Simulation summary

crystal, symmetry, theory, result
CsRbO, Pmmn, r2SCAN+rVV10, cell volume V (6 atoms) 172.8 Å³
KCsBr2, "P-3m1, No. 164", PET-OMat-S (machine-learned potential), cell volume V 175.2 Å³; number of atoms in the cell 4; volume per atom 43.79 Å³
Zn2LaBaSr8, "I4/mmm, No. 139", PBEsol, unit cell volume 1003 Å³; number of atoms in the cell 24; volume per atom 41.78 Å³
TaRhP, Pnma, r2SCAN, volume of the conventional unit cell (12 atoms) 168.7 Å³
KZn2(BO3)Cl2, R32, HSE06, volume of the conventional unit cell (hexagonal axes) 570.8 Å³; number of atoms in the cell 27; volume per atom 21.14 Å³
hafnium disilicide, "P6222, No. 180", r2SCAN, cell volume 144.1 Å³; number of formula units Z 3
YLa3As4, "Pm-3m, No. 221", PBEsol, unit cell volume 219.1 Å³; number of atoms in the cell 8
AgCuAl, I4mm, PBE, volume of the unit cell (Z = 2) 88.78 Å³